{"compound": "Ba1 Be3 O4", "space_group": "P-62c", "method": "r2SCAN, on the structure from HSE06, of the electrons alone, at long wavelengths", "refractive index in r2SCAN": 1.785, "birefringence in r2SCAN": 0.022}